We ran r2SCAN+rVV10 on (NO2)AgF4 in I4/m and found that its ρ is 2.56 g cm⁻³ and its cohesion energy is 2.94 eV per atom.
When Li4ZnIrO6 (lithium zinc iridium oxide) in Cm is calculated with DFT-r2SCAN, the ρ is 5.43 g cm⁻³, the energy above the lowest-energy combination of other phases is 67 meV/atom and the cohesion energy is 4.28 eV per atom.
We ran r2SCAN+rVV10 on Na3LaBi2 intermetallic in P-3m1 and found that its ρ is 5.91 g cm⁻³ and its cohesion energy is 2.85 eV per atom.
We ran r2SCAN+rVV10 on K2ReBr2Cl4 in I4/mmm and found that its ρ is 3.83 g cm⁻³, its energy above the lowest-energy combination of other phases is 5 meV/atom and its cohesion energy is 3.48 eV per atom.
We ran DFT-r2SCAN on ScAlC (scandium aluminum carbide) in P4/nmm and found that its ρ is 3.28 g cm⁻³, its cohesion energy is 5.59 eV per atom and its electronic DOS g(EF) is 0.23 per eV per atom.
We ran DFT-r2SCAN on Sm4Fe3PdO12 (samarium iron palladium oxide) in P2_1/c and found that its ρ is 7.49 g cm⁻³ and its energy above the lowest-energy combination of other phases is 26 meV/atom.
When KW2O6 (potassium tungsten oxide) in P4/m is calculated with DFT-r2SCAN, the ρ is 7.18 g cm⁻³, the energy above the lowest-energy combination of other phases is -4 meV/atom, the cohesion energy is 6.14 eV per atom and the electronic DOS g(EF) is 0.16 per eV per atom.
We ran DFT-PBE on TiTa2WIr4 intermetallic in P4/mmm and found that its ρ is 18.13 g cm⁻³, its energy above the lowest-energy combination of other phases is 68 meV/atom, its cohesion energy is 7.95 eV per atom and its electronic DOS g(EF) is 0.84 per eV per atom.
We ran r2SCAN+rVV10 on K2Ga6Se7 in P-6 and found that its ρ is 4.10 g cm⁻³ and its cohesion energy is 3.45 eV per atom.
When BaBe3O4 in P-62c is calculated with DFT-r2SCAN, the ρ is 4.39 g cm⁻³ and the cohesion energy is 6.04 eV per atom.
We ran r2SCAN+rVV10 on RbTlS (rubidium thallium sulfide) in F-43m and found that its ρ is 5.09 g cm⁻³ and its cohesion energy is 2.81 eV per atom.
We ran DFT-r2SCAN on Tl2Te2Br in I4/mmm and found that its ρ is 7.07 g cm⁻³, its energy above the lowest-energy combination of other phases is 16 meV/atom, its cohesion energy is 2.50 eV per atom and its electronic DOS g(EF) is 0.19 per eV per atom.
When MnNiCuSb (manganese nickel copper antimonide) in F-43m is calculated with DFT-r2SCAN, the ρ is 8.59 g cm⁻³, the energy above the lowest-energy combination of other phases is 244 meV/atom, the cohesion energy is 3.62 eV per atom and the electronic DOS g(EF) is 0.28 per eV per atom.
We ran DFT-r2SCAN on Al3BC in P6_3/mmc and found that its ρ is 2.85 g cm⁻³, its energy above the lowest-energy combination of other phases is 7 meV/atom and its cohesion energy is 5.11 eV per atom.
When TiNbC2 (titanium niobium carbide) in P-3m1 is calculated with DFT-PBEsol, the ρ is 6.177 g cm⁻³, the avg. NN distance rNN is 2.222 Å, the unit-cell parameter a is 3.075 Å, the lattice parameter c is 5.410 Å and the average Ti-site bond length (6 nearest neighbors) is 2.213 Å.
We ran r2SCAN+rVV10 on PbGeS3 in P2_1 and found that its ρ is 5.01 g cm⁻³ and its cohesion energy is 3.77 eV per atom. Experiment gives PbGeS3 (monoclinic, P21/c) a density of 5.05 g/cm³.
When Sr18Dy7Ga5O36 in P-3 is calculated with DFT-HSE06, the ρ is 6.34 g cm⁻³.
We ran DFT-r2SCAN on NaSbSe2 in P-1 and found that its ρ is 4.75 g cm⁻³, its energy above the lowest-energy combination of other phases is 30 meV/atom and its cohesion energy is 2.90 eV per atom. As measured, NaSbSe2 (β, NaCl type, high-temperature modification, Fm-3m) has a density of 4.73 g/cm³ (X-ray density).
When LaB4C2 in I4/mmm is calculated with DFT-r2SCAN, the ρ is 5.52 g cm⁻³, the energy above the lowest-energy combination of other phases is 314 meV/atom, the cohesion energy is 6.46 eV per atom and the electronic DOS g(EF) is 0.12 per eV per atom.
We ran DFT-r2SCAN on K4BaBi2 intermetallic in Pmm2 and found that its ρ is 3.81 g cm⁻³ and its cohesion energy is 2.09 eV per atom.
We ran r2SCAN+rVV10 on Tl2Cu2SnSe4 in Ccce (no spin) and found that its ρ is 7.22 g cm⁻³ and its cohesion energy is 3.38 eV per atom.
We ran DFT-PBE on Ba2CaAs2 (barium calcium arsenide) in Ibam and found that its ρ is 4.27 g cm⁻³, its energy above the lowest-energy combination of other phases is 19 meV/atom and its cohesion energy is 3.45 eV per atom.
We ran DFT-r2SCAN on tetragonal perovskite bismuth cobaltate and found that its ρ is 8.00 g cm⁻³, its energy above the lowest-energy combination of other phases is 45 meV/atom and its cohesion energy is 4.37 eV per atom.
When ordered Cs0.5Li0.5ZrS2 in R-3m is calculated with DFT-PBE, the ρ is 4.36 g cm⁻³, the energy above the lowest-energy combination of other phases is 73 meV/atom, the cohesion energy is 4.87 eV per atom and the electronic DOS g(EF) is 0.40 per eV per atom.
When AgBr5Cl4 in P-4 is calculated with r2SCAN+rVV10, the ρ is 3.69 g cm⁻³ and the cohesion energy is 1.75 eV per atom.
We ran r2SCAN+rVV10 on CsAg3Se2 (cesium silver selenide) in C2/m and found that its ρ is 6.65 g cm⁻³, its energy above the lowest-energy combination of other phases is -20 meV/atom and its cohesion energy is 3.15 eV per atom.
When TiIn in P4/mmm is calculated with DFT-PBE, the ρ is 7.01 g cm⁻³, the energy above the lowest-energy combination of other phases is -19 meV/atom, the cohesion energy is 3.95 eV per atom and the electronic DOS g(EF) is 0.82 per eV per atom.
When SmMgN2S in P4/nmm is calculated with r2SCAN+rVV10, the ρ is 4.52 g cm⁻³.
We ran r2SCAN+rVV10 on Ba2ZnP2 in Ibam and found that its ρ is 4.73 g cm⁻³, its energy above the lowest-energy combination of other phases is -46 meV/atom and its cohesion energy is 3.76 eV per atom.
When Ta2NbAu intermetallic in P4_2/mmc is calculated with DFT-r2SCAN, the ρ is 15.28 g cm⁻³, the energy above the lowest-energy combination of other phases is 37 meV/atom, the cohesion energy is 6.53 eV per atom and the electronic DOS g(EF) is 1.38 per eV per atom.
When NaLiSiS3 in Pna2_1 is calculated with r2SCAN+rVV10, the ρ is 2.01 g cm⁻³, the energy above the lowest-energy combination of other phases is 32 meV/atom and the cohesion energy is 3.97 eV per atom.
We ran DFT-r2SCAN on SrNiZnP2 in P4/nmm (no spin) and found that its ρ is 4.94 g cm⁻³, its cohesion energy is 3.75 eV per atom and its electronic DOS g(EF) is 0.37 per eV per atom.